DFT results

1. monoclinic hafnium dioxide (P2_1/c), N–C defect pair (N_O–C_O): HSE06 hybrid DFT (remark: C_O–N_O(+7) may not be converged; the host may rearrange around C_O(+6); C_O(+6) may not be converged; a level of C_O–N_O may be missing) binding energy of the complex (C_O^6+ + N_O^+ ⇌ (C_O–N_O)^7+, positive if bound) 0.34 eV